Simulation summary

1. LuNiPb [P63mc]: PET-OMat-S (machine-learned potential) cell volume (Z = 2) 125.4 Å³
2. tetragonal In2AsN [P-4m2]: PET-MAD-S 1.6 (machine-learned potential) volume of the conventional unit cell (4 atoms) 85.17 Å³, volume per atom 21.29 Å³
3. monoclinic Ga3AlN4 [Cm]: r2SCAN unit cell volume 178.1 Å³, number of formula units Z 2
4. rhombohedral Ga2O3 [R-3]: SevenNet-0 (machine-learned potential) volume of the conventional unit cell (hexagonal axes, 30 atoms) 316.3 Å³, volume per atom 10.54 Å³
5. tetragonal Ti2CoSi2 [P4/mbm]: optB88-vdW unit cell volume (Z = 2) 138.3 Å³
6. monoclinic SbAlPAs [Cm]: PBEsol cell volume V (16 atoms) 376.6 Å³, volume per atom 23.54 Å³
7. rutile-type ZrO2: rigid-ion Morse (force field) unit cell volume (Z = 2) 76.76 Å³, volume per atom 12.79 Å³
8. rhombohedral YAuTe2 [R-3m]: PBEsol volume of the unit cell (hexagonal axes, Z = 3) 432.1 Å³, volume per atom 36.01 Å³
9. tetragonal SrAuGe3 [I4mm]: BEEF-vdW unit cell volume 230.3 Å³, number of atoms in the cell 10
10. orthorhombic BaPbHf2O6 [Pmm2]: PBEsol volume of the conventional unit cell 141.6 Å³, number of atoms in the cell 10
11. tetragonal Ga2AlN3 [I-4m2]: r2SCAN volume of the conventional unit cell 135.3 Å³, number of formula units Z 2
12. rhombohedral Ca2Pd3Zn [R-3m]: HSE06 cell volume V (hexagonal axes) 343.4 Å³, number of formula units Z 3, volume per atom 19.08 Å³
13. tetragonal CsNaS [P4/nmm]: AM05 cell volume (6 atoms) 181.9 Å³
14. cubic CsGeBr3 [Pm-3m]: LDA unit cell volume (5 atoms) 157.4 Å³
15. CaSn2Te3 [P-3m1]: PET-OMat-S (machine-learned potential) volume of the conventional unit cell 199.4 Å³, number of formula units Z 1
16. In3Se4 [C2/m]: r2SCAN volume of the conventional unit cell (Z = 2) 369.1 Å³, volume per atom 26.36 Å³